First-principles data

We ran DFT (r2SCAN) on orthorhombic copper germanium telluride in #44 and found that its cell volume is 321.8 Å³ and its number of formula units Z is 2. We ran PET-OMAD-S (machine-learned potential) on cubic InAuCs2Br6 in #225 and found that its unit cell volume is 1295 Å³, its number of atoms in the cell is 40 and its volume per atom is 32.38 Å³.